{"formula": "AuZn7", "sg": "Fm-3m", "xc": "r2SCAN meta-GGA", "unit cell volume (Z = 4) [Å³]": 467.5}
{"formula": "monoclinic Ni2CoMg2Si", "sg": "C2/m", "xc": "r2SCAN meta-GGA", "unit cell volume (12 atoms) [Å³]": 156.5, "volume per atom [Å³]": 13.04}
{"formula": "breyite (CaSiO3)", "sg": "P-1", "xc": "r2SCAN+rVV10", "unit cell volume [Å³]": 370.5, "number of atoms in the cell": 30}
{"formula": "tetragonal Ag2Pd5As", "sg": "I4/mmm", "xc": "DFT (PBEsol)", "unit cell volume [Å³]": 242.0, "number of atoms in the cell": 16}